Calculated properties

LiSrGaN2 in C2/m was studied in r²SCAN, where its vibrational free energy (50 K) equals 63 meV/atom, its vibrational free energy (100 K) equals 61 meV/atom, its vibrational free energy (200 K) equals 51 meV/atom, its vibrational free energy (298 K) equals 34 meV/atom, its vibrational free energy (600 K) equals -56 meV/atom and its vibrational free energy (1000 K) equals -232 meV/atom.
V2CSn in R-3m was studied in SG4, where its volume equals 13 Å³ per atom.
ZrTiMoPd in F-43m was studied in r²SCAN, where its density equals 8.401 g/cm³, its mean distance to the nearest neighbour equals 2.799 Å, its lattice constant a equals 6.463 Å and its mean distance from the Pd site to its 8 nearest neighbours equals 2.799 Å.
AlTiO3 in P1 was studied in r2SCAN+U and HSE06, where its electronic permittivity equals 4.49, its ionic permittivity equals 9.43, its refractive index equals 2.12, its birefringence equals 0.343, its reflectance below the gap equals 0.129 and its electronic polarisability equals 6.19 Å³ per formula unit.
the Mg17GaAl11 (110) surface in Cm (top layer 2 Mg, then 2 Al and, on the other side, top layer 2 Mg, then GaAl) was studied in r²SCAN, where its mean surface energy equals 0.70 J/m² and its mean tensile surface stress averaged over directions equals 1.4 N/m.
Within r²SCAN, Al7O2F17 in C2 is found to have a formation energy of -3.7 eV per atom.
TbIr2Si2 in P4/nmm was studied in r²SCAN, where its states at Fermi level with spin-orbit coupling equals 0.44 per eV per atom.
Within r²SCAN, LaIrZn11 in C2/m is found to have a colour CIELAB (L*) of 81, a colour CIELAB (a*) of 1, a colour CIELAB (b*) of -1 and a colour CIELAB (C*) of 1.
Within HSE06, Au5SiSb in P4/mmm is found to have a density of states within about 0.2 eV of the Fermi level of 0.225 states/eV per atom.
Within r²SCAN, Pd2InSb in P-6m2 is found to have a calculated band gap of 0.0 eV.
Within PBEsol, with HSE06's band energies, MoTe2 in R3m is found to have a momentum relaxation time of holes of 34 fs, a hole mobility from full matrix elements, along the best axis of 63 cm²/(V s), a size of the Seebeck coefficient with 10¹⁸ holes per cm³, by that model of 470 μV/K, a holes' density-of-states mass on HSE06's bands of 1.37 mₑ, a weighted hole mobility, the mobility times the density-of-states mass to the power 3/2 of 77 cm²/(V s) and a hole mobility in the basal plane, where the crystal is tetragonal, trigonal or hexagonal of 63 cm²/(V s).
Within r²SCAN, PdAu5Zn2 in Pbam is found to have an interband ε2 (0.5 eV) of 46, an interband ε2 (0.75 eV) of 92, an interband ε2 (1 eV) of 49, an interband ε2 (1.25 eV) of 27, an interband ε2 (1.5 eV) of 19 and an interband ε2 (2 eV) of 13.
In7Sn4Bi in C2/m was studied in r²SCAN, where its electrons per atom (filled shells, Sn 5p) equals 2.4, its band centre from the Fermi level (filled shells, Sn 5p) equals -2.77 eV, its electrons per atom (filled shells, Bi 6s) equals 1.7, its band centre from the Fermi level (filled shells, Bi 6s) equals -10.77 eV, its electrons per atom (filled shells, Bi 6p) equals 3.1 and its band centre from the Fermi level (filled shells, Bi 6p) equals -2.75 eV.
LaV2Si2C in P4/mmm was studied in GGA-PBEsol, where its calculated band gap equals 0.0 eV.
Rh2CrSi in I4/mmm was studied in r²SCAN, where its formation energy equals -0.6 eV per atom.
Within GGA-PBEsol, ordered K1.5Na0.5O in P-4m2 is found to have a lowest optical phonon at the zone centre (negative if imaginary) of 40.81 cm⁻¹, a mean electronic relative permittivity of 3.260 and a long-wavelength refractive index (mean over directions) of 1.806.